Calculated properties

RhNi₃Fe₂ (space group Cmmm) | r2SCAN | stiffness matrix element C44 119 GPa | stiffness matrix element C55 126 GPa | stiffness matrix element C66 136 GPa
Al₁₁Zr₄Ge (space group Pmmm) | r2SCAN | Tc assuming an effective Coulomb repulsion μ* of 0.10 0.00 K | Tc assuming an effective Coulomb repulsion μ* of 0.16 0.00 K
Pd₈Hf (space group I4/mmm) | r2SCAN | average atomic basin volume of hafnium from Bader analysis 12.0 Å^3 | average atomic basin volume of palladium from Bader analysis 15.8 Å^3
Hf₂Pb₃O₁₀ (space group Pca2₁) | HSE06 | calculated Eg 1.02 eV